Computed values

formula & symmetry & system & method & remark & result \\
\hline
TbCuPb & P63mc & electrons & HSE06 hybrid DFT & - & Seebeck coefficient at 300 K (doping 1e+18 per cm³) -11 μV/K; Seebeck coefficient at 300 K (doping 1e+19 per cm³) -11 μV/K; Seebeck coefficient at 300 K (doping 1e+20 per cm³) -11 μV/K; Seebeck coefficient at 300 K (doping 1e+21 per cm³) -11 μV/K \\
Bi4Ti3O12 & Pc & - & r2SCAN meta-GGA & - & electron density of states mass 1.8 m_e; effective density of conduction states at 300 K 6e+19 per cm³; distance to the next conduction band 0.12 eV; hole mass 5.1 m_e; hole density of states mass 6.8 m_e; effective density of valence states at 300 K 4.4e+20 per cm³ \\
YPdGa$_2$Al & I$\bar{4}$m2 & - & r2SCAN meta-GGA & - & resistivity times mean free path along worst axis 15.9 ×10⁻¹⁶ Ω m² \\
InSe(0001) [P$\bar{6}$m2] on top of trigonal HfS$_2$(0001) & - & - & r²SCAN+rVV10 & - & work of separation 0.22 J/m²; shortest distance across 3.49 Å; interface dipole -0.01 eV \\
Na$_2$LiPS$_4$ & I$\bar{4}$2m & - & r2SCAN meta-GGA & - & mean electron effective mass 0.66 m_e \\
AgPO$_3$ (silver(I) metaphosphate) & P2$_1$/c & lithium interstitial & r²SCAN with HSE06 band edges & further charges may be stable & unpaired electrons (charge +1) 0.00; unpaired electrons (charge 0) 1 \\
BaY$_2$MgO$_5$ & Immm & valence-band holes & HSE06+SOC & - & Seebeck coefficient at 600 K (doping 1e+18 per cm³) 804 μV/K; Seebeck coefficient at 600 K (doping 1e+19 per cm³) 606 μV/K; Seebeck coefficient at 600 K (doping 1e+20 per cm³) 408 μV/K; Seebeck coefficient at 600 K (doping 1e+21 per cm³) 210 μV/K \\
KBe$_2$B$_3$O$_7$(001) & C2/c & outermost layer O, subsurface Be, from the bulk band edges & r2SCAN meta-GGA & - & surface ionization energy 7.09 eV \\
amorphous In37Mg27Sn19W17 oxide & - & - & r²SCAN+rVV10 & a learned potential made the glass; this method failed its lab check; its conductivities tend to be low & Allen-Feldman thermal conductivity (100 K) 0.387 W/(m K); Allen-Feldman thermal conductivity (150 K) 0.523 W/(m K); Allen-Feldman thermal conductivity (200 K) 0.618 W/(m K); Allen-Feldman thermal conductivity (250 K) 0.684 W/(m K); Allen-Feldman thermal conductivity (400 K) 0.788 W/(m K); Allen-Feldman thermal conductivity (500 K) 0.819 W/(m K) \\
CsNaSb & I4/mmm & - & r²SCAN+rVV10 shifted to the HSE06 gap & - & refractive index at 589 nm (across c) 2.66; refractive index at 589 nm (along c) 3.30 \\
TaZnAl$_4$ & Pmmm & - & r2SCAN meta-GGA & - & colour CIELAB (L*) 84; colour CIELAB (a*) -3; colour CIELAB (b*) 0.00; colour CIELAB (C*) 3 \\
RbAg2TcCl8 & P-1 & - & r²SCAN+rVV10 & - & largest spin moment within a sphere 2.01 μB \\
PdSi$_2$P$_3$ & Imm2 & - & r2SCAN meta-GGA & - & states at the Fermi level 0.12 per eV per atom \\
Sc$_2$PtB$_6$ & Pbam & - & r2SCAN meta-GGA & - & resistivity times mean free path along worst axis 33.4 ×10⁻¹⁶ Ω m² \\
La$_2$FeN$_3$ & C2/c & - & r2SCAN meta-GGA & - & distance to the next valence band of its spin 0.10 eV \\
La$_3$SnN$_2$ & Pmmn & - & r²SCAN+rVV10 & - & nearest neighbours (La–N) 2.36 Å; nearest neighbours (La–Sn) 3.35 Å \\